Rb2FeSi2O6 (C222_1, #20) by PBE+U => unit cell volume 722.0 Å³, number of formula units Z 4
Ca3Al2O6 (I4/mmm) by PBEsol => unit cell volume 250.8 Å³, number of atoms in the cell 22
TaNb3Mn8AlSn3 (Pm-3m, #221) by r2SCAN => unit cell volume (Z = 1) 258.4 Å³, volume per atom 16.15 Å³
Ba2CoNiSb2 (P-6m2, #187) by PBEsol => unit cell volume (Z = 1) 161.8 Å³, volume per atom 26.97 Å³
Ga4NP2As (P3m1, #156) by PET-OMat-S (machine-learned potential) => unit cell volume 153.8 Å³, number of atoms in the cell 8, volume per atom 19.22 Å³
SrCo7F16 (Fm-3m) by HSE06 => unit cell volume (96 atoms) 1062 Å³
Ca11ThC24 (Pm) by r²SCANh => unit cell volume (Z = 1) 576.7 Å³
lithium chromate (Fd-3m, #227) by r2SCAN => unit cell volume (56 atoms) 542.1 Å³
NbTi2Ru3 (P4/mmm, #123) by HSE06 => unit cell volume (6 atoms) 87.90 Å³, volume per atom 14.65 Å³
yttrium oxybromide (R-3m, #166) by PET-OMAD-S+D3(BJ) (machine-learned potential) => unit cell volume (hexagonal axes, Z = 6) 352.6 Å³, volume per atom 19.59 Å³
bcc indium by PET-OMat-S (machine-learned potential) => unit cell volume (2 atoms) 55.31 Å³, volume per atom 27.66 Å³
TaSbO5 (Pm, #6) by LDA (remark: doubtful) => unit cell volume (Z = 1) 94.74 Å³
Sr2GeSiN4 (I-4, #82) by r²SCAN+D3(BJ) => unit cell volume 216.6 Å³, number of atoms in the cell 16
KAlBiH (P3m1, #156) by r2SCAN => unit cell volume (4 atoms) 105.4 Å³, volume per atom 26.34 Å³
CuAl2-type iron digermanide by BLYP => unit cell volume (12 atoms) 186.5 Å³
Pd2Pb (P63/mmc) by PBEsol => unit cell volume 104.8 Å³, number of formula units Z 2